According to EAM (force field), PdCo₃ (space group Pmmm) has a unit-cell volume (4 atoms) of 49.02 Å³.
According to r²SCAN, La₂AuO₂ (space group I4/mmm) has a unit-cell volume (Z = 2) of 212.4 Å³.
According to r²SCAN, HfVSi2O7 (space group C2) has a unit-cell volume of 255.6 Å³ and a number of formula units Z of 2.
At the r2SCAN+rVV10 level, RbY3Hf2O9 (space group P21/m) shows a unit-cell volume of 840.6 Å³, a number of formula units Z of 4 and a volume per atom of 14.01 Å³.
According to PET-OMat-S (machine-learned potential), NbHg6 (space group Fm-3m) has a unit-cell volume of 681.6 Å³ and a number of formula units Z of 4.
At the PET-OMat-S (machine-learned potential) level, L12 Mn₃Ge (space group Pm3̄m) shows a unit-cell volume of 48.87 Å³ and a number of atoms in the cell of 4.
At the LDA level, VNbC (space group I4̄m2) shows a unit-cell volume of 150.4 Å³ and a number of formula units Z of 4.
According to HSEsol, Ag₈In₈AsTe₇Se₈ (space group C2) has a unit-cell volume (Z = 2) of 1882 Å³.
According to GGA-PBEsol, SrCuGa₂Al (space group I4̄m2) has a unit-cell volume of 192.4 Å³ and a number of atoms in the cell of 10.
At the GGA-PBE level, LiPdRhF₆ (space group R3) shows a unit-cell volume (hexagonal axes) of 353.4 Å³ and a number of formula units Z of 3.
At the rMS-RPBEl level, La2InSn3Al4 (space group Amm2) shows a unit-cell volume (20 atoms) of 498.0 Å³.
At the r²SCAN level, Ba₃Nb₂O₇(O₂) (space group P1) shows a unit-cell volume (14 atoms) of 226.8 Å³ and a volume per atom of 16.20 Å³.
At the r2SCAN+D3(BJ)-ATM level, CsIrSe₂ (space group P3̄m1) shows a unit-cell volume of 102.1 Å³ and a number of formula units Z of 1.
At the r²SCAN level, MgIr2CoC (space group P4/mmm) shows a unit-cell volume of 63.54 Å³ and a number of atoms in the cell of 5.
At the PET-MAD-S 1.6 (machine-learned potential) level, Sc₂In (space group P6₃/mmc) shows a unit-cell volume (Z = 2) of 138.5 Å³.
According to r²SCAN, TaFeCo₂ (space group Fm3̄m) has a unit-cell volume (16 atoms) of 207.5 Å³.